crystal & space group & method & result \\
\hline
MnHfTiO$_6$ & P4$_2$nm, #102 & r2SCAN+U and HSE06 & electronic permittivity 5.95; ionic permittivity 32.5; refractive index 2.44; birefringence 0.154; reflectance below the gap 0.175; electronic polarisability 14.4 Å³ per formula unit \\
ScAlO$_3$ perovskite & - & DFT-r2SCAN & electronic permittivity 4.11; ionic permittivity 14.1; refractive index 2.03; birefringence 0.058; reflectance below the gap 0.115; electronic polarisability 5.64 Å³ per formula unit \\
Na$_5$ErMo$_4$O$_{16}$ & I4$_1$/a, #88 & DFT-HSE06 & electronic permittivity 3.03; refractive index 1.74; birefringence 0.016; reflectance below the gap 0.073; electronic polarisability 35.0 Å³ per formula unit \\
norbergite-type Fe$_3$BO$_6$ & - & DFT-HSE06 & electronic permittivity 5.00; refractive index 2.24; birefringence 0.100; reflectance below the gap 0.146; electronic polarisability 13.1 Å³ per formula unit \\